* cubic AlP(110)/monoclinic Ta2O5(100) junction: r2SCAN+rVV10 ideal work of separation 0.695 J m⁻², minimum interfacial distance 1.74 Å, interfacial dipole energy -0.208 eV
* cubic Gd3Ga5O12(110)/tetragonal AlInAs2(112) [zincblende (110)] junction: r2SCAN+rVV10 ideal work of separation 1.19 J m⁻², minimum interfacial distance 1.72 Å, interfacial dipole energy -0.334 eV
* 4H-CdBr2(0001) [4H polytype]/trigonal La2O3(0001) junction: r2SCAN+rVV10 ideal work of separation 0.333 J m⁻², minimum interfacial distance 3.44 Å, interfacial dipole energy -0.351 eV
* orthorhombic MoGe2(001)/orthorhombic AuSn4(110) junction: r2SCAN+rVV10 ideal work of separation 2.48 J m⁻², minimum interfacial distance 2.53 Å, contact potential across the interface -0.06 eV